Computed values

| formula | space group | case | theory | remark | magnetic moment [Bohr magnetons per atom] |
|---|---|---|---|---|---|
| sodium lithium uranium selenide Na2LiUSe4 | Fmmm, #69 | - | DFT-r2SCAN | - | 0.0 |
| Mg-Pt-Sn compound MgPt2Sn2 | P-3m1, #164 | - | r2SCAN+rVV10 | - | 0.0 |
| yttrium silicide Y8Si | P-3m1, #164 | - | DFT-r2SCAN | the magnetic order is undecided | 0.0 |
| lead tantalum sulfide Pb3Ta2S4 | R-3m, #166 | - | r2SCAN+rVV10 | - | 0.0 |
| AgScSe2 | R-3m | - | DFT-r2SCAN | - | 0.0 |
| KAlSb4 | Pnma | - | DFT-HSE06 | - | 0.0 |
| cesium copper vanadium telluride Cs2CuVTe4 | Fddd, #70 | - | r2SCAN+rVV10 | - | 0.0 |
| Zr2PON | Pbca | - | r2SCAN+rVV10 | - | 0.0 |
| Ca2OCl2 | Ibam, #72 | - | DFT-r2SCAN | - | 0.0 |
| Fe-Ni-Ir compound Fe3Ni3Ir2 | Immm, #71 | - | DFT-r2SCAN | - | 0.0 |
| niobium molybdenum antimonide Nb11MoSb4 | P-4m2, #115 | - | DFT-r2SCAN | - | 0.0 |
| calcium ruthenium oxide CaRuO4 | I4_1/amd, #141 | -1% equibiaxial strain in (001) | DFT-HSE06 | - | 0.0 |